Computed values

Calculations on the hafnium chromium silicide Hf6CrSi2 (P-62m) with DFT-r2SCAN yield an incompressibility of 123 GPa.

With DFT-r2SCAN, we obtain for PrZn2 (Imma) a mean on-site interatomic force constant (IFC) for Pr of 74 N/m and a mean on-site interatomic force constant (IFC) for Zn of 65 N/m.